Calculated properties

Q: What does DFT (PBE) give for Al<sub>2</sub>S<sub>3</sub> in Cc?
A: The unit-cell volume (Z = 4) is 450.4 Å³.

Q: What does BEEF-vdW give for Cs<sub>3</sub>Nb<sub>2</sub>AsSe<sub>11</sub> in Cc?
A: The unit cell volume (Z = 4) is 2379 Å³.

Q: What does DFT (PBEsol) give for SrCaPb<sub>2</sub>Se<sub>6</sub> in I-42m?
A: The unit cell volume is 604.3 Å³ and the number of formula units Z is 2.

Task: estimate the HSE12s result for TaHfV<sub>2</sub>N<sub>4</sub> in Pmm2.
Answer: unit cell volume (8 atoms) 78.68 Å³ and volume per atom 9.835 Å³

Q: What does r2SCAN+rVV10 give for Ca2MgTe3 in P63/mcm?
A: The unit cell volume (12 atoms) is 361.8 Å³.

Q: What does DFT (PBEsol) give for NaAgSc<sub>2</sub>TeSe<sub>3</sub> in Pmmm?
A: The unit-cell volume is 175.2 Å³ and the number of formula units Z is 1.

Task: estimate the r2SCAN+rVV10 result for La<sub>3</sub>SnSi in Cmmm.
Answer: unit cell volume (Z = 4) 615.0 Å³

Task: estimate the GFN1-xTB (tight binding) result for Mo3ReS8 in P-6m2 (remark: doubtful: it relaxed to a cell whose proportions differ from the given one's by over 8%).
Answer: cell volume (12 atoms) 213.0 Å³

Q: What does DFT (r2SCAN) give for In<sub>3</sub>Sn in Fm-3m?
A: The conventional cell volume is 431.0 Å³ and the number of atoms in the cell is 16.

Q: What does DFT (PBE) give for In<sub>2</sub>Ga<sub>3</sub>AlAs<sub>5</sub>P in P1?
A: The unit cell volume is 299.8 Å³, the number of formula units Z is 1 and the volume per atom is 24.98 Å³.

Task: estimate the MACE-MPA-0 (machine-learned potential) result for Ba5Ag in P4/mmm.
Answer: unit cell volume (Z = 1) 323.9 Å³ and volume per atom 53.99 Å³

Q: What does SevenNet-0 (machine-learned potential) give for IrPtO<sub>4</sub> in P-42<sub>1</sub>m?
A: The unit cell volume is 134.5 Å³, the number of formula units Z is 2 and the volume per atom is 11.21 Å³.